First-principles data

At the DFT (r2SCAN) level, zirconium molybdate in P3̄m1, trigonal shows an effective mass of electrons in the (001) plane of 0.69 m_e and an electron effective mass along c of 4.5 m_e.
According to DFT (r2SCAN), La2MgSiO6 in R-3 has an effective mass of electrons in the (001) plane of 0.97 m_e and an electron effective mass along c of 0.93 m_e.
According to r2SCAN+rVV10, schmitterite (uranyl tellurite) in Pbcm, orthorhombic has an electron effective mass along c of 4.2 m_e and an electron effective mass along b of 18 m_e.
According to r2SCAN+U+rVV10, NaBaMnCl₆ in C2, monoclinic has an electron effective mass m_e* at 4° to [101] of 3.6 m_e, an electron effective mass along b of 8.0 m_e and an effective mass of electrons in the [101̄] direction of 46 m_e.
At the DFT (r2SCAN) level, strontium nitride in R3̄c, rhombohedral shows an effective mass of electrons in the (001) plane of 0.31 m_e and an electron effective mass along c of 0.20 m_e.
At the r2SCAN+rVV10 level, CsTlPb₂Br₆ in R3, rhombohedral shows an effective mass of electrons in the (001) plane of 0.81 m_e and an electron effective mass along c of 1.0 m_e.
At the r2SCAN+U+rVV10 level, BiMnCl6 in C2 shows an effective mass of electrons in the [101] direction of 2.4 m_e, an electron effective mass along b of 4.2 m_e and an electron effective mass m_e* at 3° to [101̄] of 5.6 m_e.
At the r2SCAN+rVV10 level, Ba₂AgN in R3m, rhombohedral shows an effective mass of electrons in the (001) plane of 0.32 m_e and an electron effective mass along c of 0.28 m_e.
According to r2SCAN+rVV10, C16H12CdO5 in P2/c has an electron effective mass along b of 1.7 m_e and an electron effective mass along c of 3.8 m_e.
At the DFT (r2SCAN) level, BaSn(PO₄)₂ in C2/m, monoclinic shows an electron effective mass along b of 0.50 m_e, an effective mass of electrons at an angle of 31° to the crystallographic a axis of 0.78 m_e and an effective mass of electrons at an angle of 31° to the normal of the ab plane of 0.86 m_e.
At the DFT (r2SCAN) level, CsBe₂PH₂ in Cmcm, orthorhombic shows an electron effective mass along a of 0.43 m_e, an electron effective mass along c of 0.51 m_e and an electron effective mass along b of 0.71 m_e.
At the r2SCAN+rVV10 level, C₁₆H₁₂N₂O in P1, triclinic shows an electron effective mass at 15° from the normal to the ac plane of 13 m_e, an electron effective mass m_e* at 12° to [11̄1̄] of 24 m_e and an electron effective mass m_e* at 3° to [101] of 48 m_e.
According to r2SCAN+rVV10, palladium(II) fluoride in P2₁/c, monoclinic has an effective mass of electrons at an angle of 5° to the crystallographic c axis of 1.7 m_e, a m_e* (5° from a*) of 2.2 m_e and an electron effective mass along b of 2.5 m_e.
At the r2SCAN+rVV10 level, UP₂S₆ in P4₂/m, tetragonal shows an effective mass of electrons in the (001) plane of 3.7 m_e and an electron effective mass along c of 5.3 m_e.
At the DFT (r2SCAN) level, K4ReO4 in C2/m shows an effective mass of electrons at an angle of 18° to the normal of the ab plane of 6.6 m_e, an electron effective mass along b of 19 m_e and an effective mass of electrons at an angle of 18° to the crystallographic a axis of 31 m_e.
According to r2SCAN+U, nickel(II) titanate in P1, triclinic has an effective mass of electrons at an angle of 2° to the crystallographic a axis of 4.0 m_e and an electron effective mass at 4° from the normal to the ac plane of 42 m_e.
At the r2SCAN+rVV10 level, RbYZnSe₃ in Cmcm, orthorhombic shows an electron effective mass along a of 0.30 m_e, an electron effective mass along c of 1.1 m_e and an electron effective mass along b of 1.5 m_e.
At the DFT (r2SCAN) level, Li₄RaP₂ in R3̄m, rhombohedral shows an effective mass of electrons in the (001) plane of 0.46 m_e and an electron effective mass along c of 0.37 m_e.
At the DFT (r2SCAN) level, LaZnBiO in P4/nmm, tetragonal shows an effective mass of electrons in the (001) plane of 0.13 m_e and an electron effective mass along c of 2.8 m_e.
At the r2SCAN+rVV10 level, C₁₇H₁₄CuN₃S in P1̄, triclinic shows an effective mass of electrons at an angle of 18° to the crystallographic a axis of 7.3 m_e, an effective mass of electrons at an angle of 19° to the normal of the ab plane of 15 m_e and an electron effective mass at 6° from the normal to the ac plane of 38 m_e.
According to DFT (r2SCAN), SrMnOS in Pnma has an electron effective mass along b of 0.49 m_e, an electron effective mass along c of 0.50 m_e and an electron effective mass along a of 0.55 m_e.
According to r2SCAN+rVV10, C14H13NO3S in P-1 has an electron effective mass along a of 1.9 m_e and an electron effective mass at 2° from the normal to the ac plane of 11 m_e.
According to r2SCAN+U, AgNi₂TeO₆ in P1, triclinic has an effective mass of electrons in the [110] direction of 0.99 m_e, an effective mass of electrons at an angle of 15° to the crystallographic c axis of 3.0 m_e and an electron effective mass m_e* at 28° to [11̄0] of 8.5 m_e.
According to DFT (r2SCAN), CsY(SeO₄)₂ in P3̄, trigonal has an effective mass of electrons in the (001) plane of 0.62 m_e and an electron effective mass along c of 0.73 m_e.
At the r2SCAN+rVV10 level, RbNaAgSb in P2₁/m, monoclinic shows an electron effective mass along b of 0.14 m_e, an effective mass of electrons at an angle of 6° to the crystallographic a axis of 0.71 m_e and an effective mass of electrons at an angle of 6° to the normal of the ab plane of 0.80 m_e.
At the r2SCAN+U+rVV10 level, BiCrBr₆ in C2, monoclinic shows an electron effective mass m_e* at 8° to [101] of 1.1 m_e, an electron effective mass along b of 3.5 m_e and an electron effective mass m_e* at 6° to [101̄] of 7.4 m_e.
At the r2SCAN+rVV10 level, FrLiCdPo2 in I-4m2 shows an effective mass of electrons in the (001) plane of 0.12 m_e and an electron effective mass along c of 0.10 m_e.
At the DFT (r2SCAN) level, Ag2ZnGeS4 in Pmn21 shows an electron effective mass along a of 0.19 m_e, an electron effective mass along c of 0.21 m_e and an electron effective mass along b of 0.22 m_e.
According to DFT (r2SCAN), HfV4S8 in P63/mmc has an effective mass of electrons in the (001) plane of 2.5 m_e and an electron effective mass along c of 15 m_e.
According to r2SCAN+rVV10, C₁₇H₁₂N₂ in P1̄, triclinic has an effective mass of electrons at an angle of 5° to the crystallographic a axis of 2.9 m_e, an effective mass of electrons at an angle of 10° to the crystallographic b axis of 7.3 m_e and an effective mass of electrons at an angle of 4° to the normal of the ab plane of 32 m_e.
At the DFT (r2SCAN) level, YSc2PuO8 in Cmmm shows an electron effective mass along c of 7.3 m_e, an electron effective mass along a of 28 m_e and an electron effective mass along b of 32 m_e.
At the DFT (r2SCAN) level, Na2CaAsF in P4/mmm shows an effective mass of electrons in the (001) plane of 0.28 m_e and an electron effective mass along c of 0.42 m_e.